Calculations on Pd3Au4Zn2 (space group C2/m) with r²SCAN yield a field gradient Vzz (Zn) of -3.43 ×10²¹ V/m², a field gradient's asymmetry (Zn) of 0.16, a quadrupole coupling size (Zn) of 10.1 MHz and a highest NQR line (Zn) of 3.02 MHz.
Calculations on Nb2Ni2Sn (space group P4_2/mnm) with r²SCAN yield a states at the Fermi level per eV per atom of its element (Nb 4d) of 1.13, a states at the Fermi level per eV per atom of its element (Ni 3d) of 0.55, a states at the Fermi level per eV per atom of its element (Sn 5s) of 0.031 and a states at the Fermi level per eV per atom of its element (Sn 5p) of 0.16.
Calculations on RuIn3 (space group P4_2/mnm) ((110) plane strained biaxially by -1%) with r²SCAN yield an energy relative to the unstrained cell of 2.548 meV/atom and a mean in-plane stress, positive in tension of -1.840 GPa.
Calculations on La2Pd2SiAs (space group P-6m2) with r²SCAN yield a bulk modulus of 98 GPa.
With r2SCAN+rVV10, we obtain for Fm-3m NbN(100) on P4/nmm SnO(001) (remark: this method failed a lab check: work of separation) a work of separation of 0.525 J/m².
With N12-SX, we obtain for a 2D slab of Sc2Se3 (parallel bilayer, Se-on-Sc stacking) a calculated band gap of 2.22 eV.
Calculations on CsRb2PbBr5 (space group Immm) with r2SCAN+rVV10 yield a mean Bader charge (Cs) of 0.89 e, a mean Bader charge (Rb) of 0.85 e, a mean Bader charge (Pb) of 1.16 e and a mean Bader charge (Br) of -0.75 e.
Calculations on Ba3IrO5 (space group P4/mmm) with r²SCAN yield a density of 7.55 g/cm³, an energy above competing phases of 25 meV/atom, a cohesive energy of 5.32 eV/atom and a states at Fermi level of 0.29 per eV per atom.
With SevenNet-l3i5 (machine-learned potential), we obtain for SrAg2Se2 (space group C2/c) (remark: without LO-TO splitting) a highest zone-center phonon of 181 cm-1.
With r2SCAN+rVV10, we obtain for ZnN4H8Cl2 (space group C2/m) an elastic constant (C46) of 3.3 GPa.
With r²SCAN, we obtain for BaTa(PO4)2 (space group C2/m) a bulk over shear modulus of 2.08, a longitudinal sound speed of 4.75 km/s, a transverse sound speed of 2.57 km/s, a mean sound speed of 2.86 km/s, a Debye temperature of 349 K and a minimum lattice thermal conductivity of 0.92 W/(m K).
With r²SCAN, we obtain for SrCu3Al2 (space group Cmcm) a field gradient Vzz (Sr) of -3.53 ×10²¹ V/m², a field gradient's asymmetry (Sr) of 0.72, a quadrupole coupling size (Sr) of 26.0 MHz, a highest NQR line (Sr) of 4.15 MHz, a field gradient Vzz (Al) of -0.84 ×10²¹ V/m² and a field gradient's asymmetry (Al) of 0.90.